Calculated properties

When Ta5NbTe12 in #12 is calculated with r2SCAN+rVV10, the unit cell volume (36 atoms) is 989.6 Å³.
We ran r2SCAN+rVV10 on CsAg5Te3 in #136 and found that its volume of the unit cell is 972.0 Å³ and its number of formula units Z is 4.
We ran r2SCAN+D3(BJ) on Ta3S2 in I4/mmm and found that its unit cell volume is 169.6 Å³, its number of formula units Z is 2 and its volume per atom is 16.96 Å³.
We ran DFT (r2SCAN) on anti-Th3P4-type Y4Sb3 and found that its unit-cell volume is 785.4 Å³ and its number of formula units Z is 4.
When PbMg2N2 in #164 is calculated with PBE+D3(BJ), the conventional cell volume (Z = 1) is 71.92 Å³.
When Ni3Ga in Pm-3m is calculated with DFT (PBEsol), the unit cell volume (Z = 1) is 44.00 Å³ and the volume per atom is 11.00 Å³.
We ran hybrid DFT (HSE06) on In2Te in #12 (remark: doubtful) and found that its unit cell volume is 372.5 Å³ and its number of formula units Z is 4.
We ran DFT (PBEsol) on Ga5NP4 in #44 and found that its volume of the conventional unit cell (20 atoms) is 361.1 Å³.
We ran DFT (PBEsol) on CdZnO2 in P3m1 and found that its unit cell volume (4 atoms) is 55.75 Å³.
When RhAl6Ge2 in P-62m is calculated with DFT (r2SCAN), the unit cell volume (9 atoms) is 147.4 Å³.
When Mo2Cr in #139 is calculated with DFT (PBE), the volume of the unit cell is 86.63 Å³ and the number of atoms in the cell is 6.
We ran hybrid DFT (HSE06) on NiPdSn2 in #11 and found that its conventional cell volume (Z = 2) is 140.2 Å³.
When LaBiO2Te in #63 is calculated with r2SCAN+rVV10, the unit-cell volume is 420.4 Å³ and the number of atoms in the cell is 20.
When Li5PO in #62 is calculated with r2SCAN+rVV10, the cell volume (Z = 4) is 320.9 Å³.
When Cs3Na3P2 in #166 is calculated with PBEsol+D3, the volume of the conventional unit cell (hexagonal axes) is 860.8 Å³ and the number of formula units Z is 3.
We ran DFT (r2SCAN) on Nb6Mo in #12 and found that its unit cell volume is 246.8 Å³ and its number of atoms in the cell is 14.
We ran hybrid DFT (HSE06) on Sr4ZnAu in #123 and found that its unit-cell volume is 242.4 Å³ and its number of formula units Z is 1.
When LaIrSb in #189 is calculated with DFT (PBEsol), the conventional cell volume is 202.0 Å³ and the number of atoms in the cell is 9.
When Lu2MgFeO6 in #2 is calculated with r2SCAN+U, the unit cell volume (10 atoms) is 109.9 Å³ and the volume per atom is 10.99 Å³.
When Cu2ZnHfTe4 in P-42m is calculated with DFT (PBE), the cell volume (8 atoms) is 230.4 Å³ and the volume per atom is 28.80 Å³.
We ran optB88-vdW on Y3Sc2AlN6 in P4/mmm and found that its volume of the conventional unit cell is 154.1 Å³ and its number of atoms in the cell is 12.
When Ca2Si in #225 is calculated with DFT (r2SCAN), the conventional cell volume (Z = 4) is 367.1 Å³.
When LaSnSe in I4/mmm is calculated with DFT (PBEsol), the cell volume V (12 atoms) is 328.6 Å³.
When K3RaBr4 in #194 is calculated with r2SCAN+rVV10, the conventional cell volume (16 atoms) is 587.0 Å³ and the volume per atom is 36.69 Å³.
When LiBiO3 in #148 is calculated with DFT (PBE), the unit cell volume (hexagonal axes, Z = 6) is 391.5 Å³.
When ordered In0.25Ga0.5Al0.25As in #121 is calculated with sX-LDA, the unit cell volume (16 atoms) is 372.8 Å³.
We ran hybrid DFT (HSE06) on tetragonal BaPbO3 in I4/mcm and found that its unit cell volume (20 atoms) is 310.4 Å³.
When HfAuGa in #189 is calculated with AM05, the cell volume (Z = 3) is 158.4 Å³ and the volume per atom is 17.59 Å³.
We ran SevenNet-0 (machine-learned potential) on Ruddlesden-Popper Sr2TiO4 in #139 and found that its volume of the unit cell (Z = 2) is 195.3 Å³.
When Ga4P3As in R3m is calculated with DFT (PBEsol), the cell volume V (hexagonal axes, 24 atoms) is 497.2 Å³ and the volume per atom is 20.72 Å³.
When TaWTi2C4 in #160 is calculated with hybrid DFT (HSE06), the unit cell volume (hexagonal axes) is 247.0 Å³ and the number of atoms in the cell is 24.
We ran DFT (PBEsol) on BiNbO4 in #60 and found that its unit cell volume is 337.0 Å³ and its number of atoms in the cell is 24.